* WAu in Cmme: PET-MAD-S 1.6 (machine-learned potential) lowest optical phonon frequency at Γ (imaginary shown as negative) -31.04 cm-1
* TiMoPtNi intermetallic in Pmmm: HSEsol atomic volume 13.6 A^3/atom
* TiAu2Zn2 intermetallic in Cmcm, (001) facet, thickness t = 8.6 Å: HSE electronic density of states near the Fermi level (within about 0.2 eV) 0.446 states/eV per atom
* Cs2TeO3 in P321: r2SCAN+rVV10 electron effective mass in the ab plane 1.2 m_0, electron effective mass m_e* along the c direction 6.0 m_0
* C14H8CuN8 in Cc: r2SCAN+rVV10 energy separation between the spin-up and spin-down valence band maxima 0.24 eV, opposite-spin CBM relative to the overall CBM 0.95 eV
* Hf2Pd3In intermetallic in Cmmm: r²SCAN density of states at the Fermi level with spin-orbit coupling 0.43 per eV per atom
* Rb2MgHF3 in Immm: r²SCAN electron density-of-states effective mass 0.80 m_0, effective density of states in the conduction band at room temperature 1.8e+19 per cm³, ΔE to next CB 1.26 eV, hole effective mass 2.5 m_0, m*_DOS,h 4.7 m_0, effective valence band density of states (300 K) 2.5e+20 per cm³
* Ba3MgTa2O9 in P-3m1: r2SCAN with the gap of HSE06, with independent particles largest principal value of the long-wavelength refractive index n_∞ 2.04, effective single-oscillator energy 9.5 eV
* Co13Ir2 in P-1: r²SCAN magnitude of the Co spin magnetic moment with spin-orbit coupling 2.00 μB, magnitude of the Ir spin magnetic moment with spin-orbit coupling 0.74 μB, total m_s (with SOC) 26.15 μB per formula unit
* aluminum chromium chloride (Al2CrCl8) in Pca2_1: r2SCAN+U+rVV10 principal EFG component V_zz at the Cr site -6.87 ×10²¹ V/m², quadrupole asymmetry parameter for chromium 0.17, modulus of the chromium nuclear quadrupole coupling e²Qq/h 24.9 MHz, highest NQR transition frequency for Cr 12.5 MHz
* tantalum sulfide (Ta2S) in Pbcm: r²SCAN electronic DOS at the Fermi energy 0.33 per eV per atom
* Sr2Sc2(B2O5)(BO3)2 in P-1, vacant Sr site: r2SCAN with HSE06 band edges (remark: further charges may be stable) emission FWHM at room temperature for electron capture in charge state -1 0.88 eV